r2SCAN with spin–orbit coupling run on Cs4AuBrF2 (I4/mmm) finished: valence-band spin-splitting energy = 0.00 meV, k-linear spin-splitting coefficient of the valence band = 0.00 eV Å, conduction-band split-off energy = 0.50 eV, SOC-induced conduction-band spin splitting = 0.00 meV, spin-splitting parameter α of the conduction band = 0.00 eV Å
r2SCAN with HSE06 band edges run on crystalline W₃TiN₄ on top of a-ZrO₂, with 2 interfacial O atoms per nm² (remark: a learned potential made the glass; doubtful) finished: p-type SBH = 4.012 eV
r²SCAN run on MoCr₃Ga₂C₂ (P3m1, trigonal) finished: unscreened plasma frequency = 2.26 eV, Fermi-surface rms average of v_F = 3.30 ×10⁵ m/s, resistivity–mean free path product (ρλ) = 35.1 ×10⁻¹⁶ Ω m², lowest Drude plasma frequency = 1.02 eV, maximum Drude plasma frequency = 2.67 eV, ρλ product along the best axis = 25.5 ×10⁻¹⁶ Ω m²
r2SCAN+rVV10 run on SrSnSe₂ (Pmn2₁, orthorhombic) finished: effective mass of holes in the c direction = 0.14 m_0, hole mass along the a-axis = 0.20 m_0, hole effective mass along b = 5.6 m_0
r²SCAN run on ZrAuGa (P6₃mc, hexagonal) finished: computed energy gap = 0.00 eV
r2SCAN+U run on tetragonal spinel cadmium manganite finished: Pugh's ratio B/G = 3.39, v_l = 5.70 km/s, shear wave velocity = 2.62 km/s, average acoustic velocity = 2.95 km/s, θ_Debye = 384 K, minimum lattice thermal conductivity κ_min = 1.2 W/(m K)
r2SCAN with HSE06 band edges run on K2LiAlP2 (Ibam), interstitial P, in the growth that favours it most finished: formation energy with the Fermi level at midgap = 1.97 eV
r2SCAN+rVV10 shifted to the HSE06 gap run on C16H6O8Zn2 (C2/c) finished: 589 nm refractive index for polarization 19° off the c-axis = 1.59, refractive index at 589 nm in a direction 36° from the a axis = 1.88, n (E ∥ b, λ = 589 nm) = 2.07
r²SCAN run on LaPt₂Ga₂ (I4/mmm, tetragonal) finished: unscreened plasma energy of the conduction electrons = 5.67 eV, minimum Drude plasma frequency over polarization directions = 3.81 eV, lowest volume plasmon energy E_p = 13.42 eV, LSPR quality factor −ε′/ε″ (λ = 633 nm) = 0.46, absorptance averaged over the solar spectrum in the opaque limit = 36 %, T_lum (film thickness 10 nm) = 39 %
r²SCAN run on ScZrN₂ (P4/mmm, tetragonal) finished: E_form = -2.11 eV atom⁻¹
r²SCAN run on Nb₂CS MAX phase(101̄1) surface, top layer S, then Nb and C finished: E_vac − E_F = 4.09 eV
r2SCAN+U run on BaMo(PO4)2 (P-3) finished: magnitude of e²qQ/h at the Mo site = 7.49 MHz, highest NQR transition frequency for Mo = 2.25 MHz, phosphorus electric field gradient (V_zz) = -2.55 ×10²¹ V/m², (V_xx − V_yy)/V_zz at the P site = 0.00